Simulation summary

Compound	Space group	Case	Functional	Result
α-cuprous aluminum tetrachloride	-	at 300 K	r²SCAN	heat-carrier mean free path (median) 12 nm; median phonon group velocity (heat-carrying modes) 1.6 km/s; median relaxation time of heat-carrying phonons 5.7 ps
rhombohedral Y6RuO12	R-3	at 600 K	r²SCAN	heat-carrier mean free path (median) 13 nm; median phonon group velocity (heat-carrying modes) 3.4 km/s; median relaxation time of heat-carrying phonons 3.3 ps
orthorhombic magnesium dititanate	Cmc21	at 300 K	r²SCAN	heat-carrier mean free path (median) 41 nm; median phonon group velocity (heat-carrying modes) 4.1 km/s; median relaxation time of heat-carrying phonons 7.5 ps
hexagonal CsAs4O6I	P6/mmm	at 300 K	r2SCAN+rVV10	heat-carrier mean free path (median) 14 nm; median phonon group velocity (heat-carrying modes) 2.7 km/s; median relaxation time of heat-carrying phonons 4.5 ps
monoclinic Cd3Te2Se	Cc	at 300 K	r2SCAN+rVV10	heat-carrier mean free path (median) 170 nm; median phonon group velocity (heat-carrying modes) 1.7 km/s; median relaxation time of heat-carrying phonons 94 ps
monoclinic Ba6TeSe3S2	C2/m	at 600 K	r2SCAN+rVV10	heat-carrier mean free path (median) 19 nm; median phonon group velocity (heat-carrying modes) 1.8 km/s; median relaxation time of heat-carrying phonons 8.9 ps
orthorhombic YMnAlS4	Imma	at 600 K	r²SCAN	heat-carrier mean free path (median) 33 nm; median phonon group velocity (heat-carrying modes) 3.0 km/s; median relaxation time of heat-carrying phonons 9.2 ps
Ta4Ir5Sb5	I-4	at 600 K	r²SCAN	heat-carrier mean free path (median) 50 nm; median phonon group velocity (heat-carrying modes) 2.3 km/s; median relaxation time of heat-carrying phonons 19 ps
orthorhombic CsEuSiS4	P212121	at 300 K	r2SCAN+rVV10	heat-carrier mean free path (median) 19 nm; median phonon group velocity (heat-carrying modes) 1.6 km/s; median relaxation time of heat-carrying phonons 11 ps
tetragonal MgAs2	I4122	at 600 K	r²SCAN	heat-carrier mean free path (median) 30 nm; median phonon group velocity (heat-carrying modes) 2.1 km/s; median relaxation time of heat-carrying phonons 13 ps
monoclinic BaSrRhO3	C2/m	at 600 K	r²SCAN	heat-carrier mean free path (median) 14 nm; median phonon group velocity (heat-carrying modes) 2.6 km/s; median relaxation time of heat-carrying phonons 5.1 ps
rhombohedral Co2InSnO6	R3	at 600 K	r2SCAN+U	heat-carrier mean free path (median) 37 nm; median phonon group velocity (heat-carrying modes) 3.3 km/s; median relaxation time of heat-carrying phonons 9.6 ps
orthorhombic CsTbZnSe3	Cmcm	at 600 K	r2SCAN+rVV10	heat-carrier mean free path (median) 6.5 nm; median phonon group velocity (heat-carrying modes) 1.5 km/s; median relaxation time of heat-carrying phonons 4.6 ps
ZnSc2O4	Fd-3m	at 600 K	r²SCAN	heat-carrier mean free path (median) 38 nm; median phonon group velocity (heat-carrying modes) 3.9 km/s; median relaxation time of heat-carrying phonons 9.7 ps
BaSr2Si3O9	P-1	at 300 K	r²SCAN	heat-carrier mean free path (median) 10 nm; median phonon group velocity (heat-carrying modes) 2.4 km/s; median relaxation time of heat-carrying phonons 4.2 ps
monoclinic iron(II) oxide	C2/c	at 300 K	r2SCAN+U	heat-carrier mean free path (median) 19 nm; median phonon group velocity (heat-carrying modes) 3.1 km/s; median relaxation time of heat-carrying phonons 5.2 ps
MgIn2O4	Imma	at 600 K	r²SCAN	heat-carrier mean free path (median) 68 nm; median phonon group velocity (heat-carrying modes) 3.3 km/s; median relaxation time of heat-carrying phonons 18 ps
rhombohedral CdAlSbS	R3m	at 600 K	r2SCAN+rVV10	heat-carrier mean free path (median) 44 nm; median phonon group velocity (heat-carrying modes) 2.2 km/s; median relaxation time of heat-carrying phonons 21 ps
orthorhombic ScNbPd2Sn2	Pmn21	at 600 K	r²SCAN	heat-carrier mean free path (median) 43 nm; median phonon group velocity (heat-carrying modes) 2.5 km/s; median relaxation time of heat-carrying phonons 14 ps
cubic ferric oxide	Ia-3	at 600 K	r2SCAN+U	heat-carrier mean free path (median) 30 nm; median phonon group velocity (heat-carrying modes) 3.9 km/s; median relaxation time of heat-carrying phonons 5.3 ps
orthorhombic MgZn2CrN4	Pmn21	at 300 K	r²SCAN	heat-carrier mean free path (median) 230 nm; median phonon group velocity (heat-carrying modes) 3.5 km/s; median relaxation time of heat-carrying phonons 66 ps
trigonal BaRhIrO6	P312	at 300 K	r²SCAN	heat-carrier mean free path (median) 12 nm; median phonon group velocity (heat-carrying modes) 2.3 km/s; median relaxation time of heat-carrying phonons 6.0 ps
orthorhombic tungsten digermanide	Pnma	at 600 K	r²SCAN	heat-carrier mean free path (median) 21 nm; median phonon group velocity (heat-carrying modes) 2.7 km/s; median relaxation time of heat-carrying phonons 7.9 ps
Mg2SiO4	Fd-3m	at 600 K	r²SCAN	heat-carrier mean free path (median) 22 nm; median phonon group velocity (heat-carrying modes) 5.8 km/s; median relaxation time of heat-carrying phonons 3.3 ps
cadmium tin phosphide chalcopyrite	-	at 300 K	r2SCAN+rVV10	heat-carrier mean free path (median) 320 nm; median phonon group velocity (heat-carrying modes) 2.4 km/s; median relaxation time of heat-carrying phonons 130 ps
tetragonal zinc silicate	I-42m	at 300 K	r²SCAN	heat-carrier mean free path (median) 120 nm; median phonon group velocity (heat-carrying modes) 3.2 km/s; median relaxation time of heat-carrying phonons 34 ps
MgS2O6F2	P-3	at 300 K	r2SCAN+rVV10	heat-carrier mean free path (median) 9.4 nm; median relaxation time of heat-carrying phonons 3.0 ps
α-dysprosium(III) sulfide	-	at 300 K	r²SCAN	heat-carrier mean free path (median) 22 nm; median phonon group velocity (heat-carrying modes) 2.2 km/s; median relaxation time of heat-carrying phonons 8.5 ps
Zn2Mn3O8	P63mc	at 300 K	r2SCAN+U	heat-carrier mean free path (median) 69 nm; median phonon group velocity (heat-carrying modes) 3.6 km/s; median relaxation time of heat-carrying phonons 16 ps
LaMn2SiN	Cmcm	at 600 K	r²SCAN	heat-carrier mean free path (median) 32 nm; median phonon group velocity (heat-carrying modes) 3.0 km/s; median relaxation time of heat-carrying phonons 9.7 ps
tetragonal K2PdH4	I4/mmm	at 300 K	r²SCAN	heat-carrier mean free path (median) 14 nm; median phonon group velocity (heat-carrying modes) 1.8 km/s; median relaxation time of heat-carrying phonons 7.1 ps
monoclinic magnesium hydrogen selenite	P21/c	at 300 K	r²SCAN	heat-carrier mean free path (median) 21 nm; median phonon group velocity (heat-carrying modes) 2.5 km/s; median relaxation time of heat-carrying phonons 7.6 ps